Ga5Sb2P2As (P1, #1); PET-OMat-S+D3(BJ) (machine-learned potential); unit cell volume 238.4 Å³; number of atoms in the cell 10
Li3BeF5 (Pmn2_1, #31); r2SCAN meta-GGA; cell volume 166.7 Å³; number of atoms in the cell 18
Pb6Te3SeS2 (Pmmm, #47); HISS; conventional cell volume 369.8 Å³; number of formula units Z 1
Cs2AgYCl6 (Fm-3m, #225); r2SCAN meta-GGA; cell volume 1233 Å³; number of atoms in the cell 40
Rh5Cu2 (Immm, #71); HSE06 hybrid DFT; unit cell volume 183.9 Å³; number of atoms in the cell 14; volume per atom 13.14 Å³
LaClAt2 (R3m); HSE06+D3; conventional cell volume (hexagonal axes) 480.0 Å³; number of atoms in the cell 12
CoP2O7 (P-1, #2); r2SCAN+U; unit cell volume 227.0 Å³; number of atoms in the cell 20; volume per atom 11.35 Å³
Hg2ZnSe3 (P3m1, #156); Stillinger-Weber (force field); unit cell volume 157.0 Å³; number of atoms in the cell 6